Calculated properties

## WO₂Cl₂ (tungsten(VI) dichloride dioxide) (Fmm2, #42)
r2SCAN+D4 with independent particles and HSE06's gap results
variation of the optical absorption onset with polarisation: 0.23 eV